Calculated properties

Task: estimate the PBEsol+DMFT result for Ti₄CuNiAl₆ in P3̄m1, No. 164.
Answer: Sommerfeld parameter γ 35.15 mJ/(mol K²)

Task: estimate the PBEsol+DMFT result for Fe₃CoMn₂ in C2/m, No. 12 (biaxially strained by +1.6% in the (001) plane, cell otherwise fixed).
Answer: Sommerfeld parameter γ 58.194 mJ/(mol K²)

Task: estimate the PBEsol+DMFT result for CaCuO₂ in P4/mmm, No. 123 (-1.6% (110) biaxial strain).
Answer: Sommerfeld parameter γ 3.672 mJ/(mol K²)

Task: estimate the PBEsol+DMFT result for Rh3Co7 in Amm2.
Answer: Sommerfeld parameter γ 124.9 mJ/(mol K²)

Task: estimate the PBEsol+DMFT result for MoGe in P4/nmm, No. 129.
Answer: Sommerfeld parameter γ 1.366 mJ/(mol K²)

Q: What does PBEsol+DMFT give for HfTi₂N₂ in Immm, No. 71?
A: The Sommerfeld parameter γ is 5.760 mJ/(mol K²).

Q: What does PBEsol+DMFT give for TiS in P-6m2?
A: The Sommerfeld parameter γ is 0.880 mJ/(mol K²).

Q: What does PBEsol+DMFT give for Sc4ZrFe5 in P4/mmm (at 4 GPa)?
A: The Sommerfeld parameter γ is 84.24 mJ/(mol K²).

Experimentally, unstrained NbC (Fm-3m) has a Sommerfeld coefficient of 2.84 mJ/(mol K²) (nearly stoichiometric, composition closest to 1:1).
Q: What does PBEsol+DMFT give for rock-salt NbC in Fm-3m (+5.4% shear strain between [110] and [001])?
A: The Sommerfeld parameter γ is 1.850 mJ/(mol K²).

Q: What does PBEsol+DMFT give for Zn₃Ir₃Co₂ in Pmmn, No. 59 ((2+2) SL)?
A: The Sommerfeld parameter γ is 30.400 mJ/(mol K²).

Task: estimate the PBEsol+DMFT result for WTiCN in R3m (at 7.5 GPa).
Answer: Sommerfeld parameter γ 3.060 mJ/(mol K²)

Task: estimate the PBEsol+DMFT result for Ta₄TiPt₃ in Cmmm, No. 65.
Answer: Sommerfeld parameter γ 14.208 mJ/(mol K²)

Task: estimate the PBEsol+DMFT result for Y₃CoO in P4/mbm, No. 127.
Answer: Sommerfeld parameter γ 12.390 mJ/(mol K²)

Task: estimate the PBEsol+DMFT result for RuIr₇ in Fm3̄m, No. 225.
Answer: Sommerfeld parameter γ 16.760 mJ/(mol K²)

Measurements on unstrained NbO (ordered defect NaCl, Pm-3m) find a Sommerfeld coefficient of 2.48 mJ/(mol K²).
Q: What does PBEsol+DMFT give for NbO in Pm3̄m, No. 221 (uniaxial [111] strain of +1%, laterally clamped)?
A: The Sommerfeld parameter γ is 2.622 mJ/(mol K²).

Q: What does PBEsol+DMFT give for Ti₃AuAl₂ in P4/mmm, No. 123?
A: The Sommerfeld parameter γ is 18.900 mJ/(mol K²).

Q: What does PBEsol+DMFT give for BaIrRhP₂ in I4̄m2, No. 119?
A: The Sommerfeld parameter γ is 6.200 mJ/(mol K²).

Task: estimate the PBEsol+DMFT result for TiMn₂B in Cmcm, No. 63.
Answer: Sommerfeld parameter γ 15.644 mJ/(mol K²)

Task: estimate the PBEsol+DMFT result for HfNbGaC in Pm, No. 6.
Answer: Sommerfeld parameter γ 3.916 mJ/(mol K²)

Q: What does PBEsol+DMFT give for Co₆CuAu in P2/m, No. 10?
A: The Sommerfeld parameter γ is 206.00 mJ/(mol K²).

Q: What does PBEsol+DMFT give for BaCo₂C₂ in I4/mmm, No. 139?
A: The Sommerfeld parameter γ is 4.870 mJ/(mol K²).

Q: What does PBEsol+DMFT give for the TiAu₂ (101) surface in I4/mmm, No. 139 (6.3 Å thin film)?
A: The Sommerfeld parameter γ is 27.000 mJ/(mol K²).

Q: What does PBEsol+DMFT give for Sr₂RuGa in R3m, No. 160?
A: The Sommerfeld parameter γ is 10.756 mJ/(mol K²).

Q: What does PBEsol+DMFT give for TaTiCo₆ in P4/nmm, No. 129 ((2+2) SL)?
A: The Sommerfeld parameter γ is 44.984 mJ/(mol K²).